{"compound": "La2AgZn16", "space_group": "R3m", "method": "DFT-r2SCAN", "CIELAB lightness": 85, "CIELAB red-green coordinate a*": -2, "b*": -1, "C*_ab": 2}
{"compound": "RbSrNbS4", "space_group": "P21/m", "method": "r2SCAN+rVV10", "energy offset between the first and second valence bands [eV]": 0.00}
{"compound": "SrHf4S8", "space_group": "R-3m", "method": "DFT-r2SCAN", "hyperbolic bandwidth [eV]": 1.00, "mean imaginary part of the interband dielectric function from 800 to 2500 nm": 0.85}
{"compound": "Pb4GeS5", "space_group": "I4", "method": "r2SCAN+rVV10", "formation energy per atom [eV per atom]": -0.56}